1. SnPtS4 (space group P-4m2), +1% uniaxial strain along [001]: HSE06 lattice constant a 7.198 Å, lattice constant c 10.19 Å, density 5.562 g/cm³, mean distance to the nearest neighbour 2.435 Å, shortest distance from Pt to its first shell of neighbours 2.372 Å, longest distance from Pt to its first shell of neighbours 2.389 Å